Simulation summary

r2SCAN, with faces that a learned potential relaxed and DFT didn't gives weberite-type La₃NbO₇ [Pnma, orthorhombic] an E_f (5 nm NP, from slabs relaxed by MLIP, not DFT) of -3.433 eV atom⁻¹.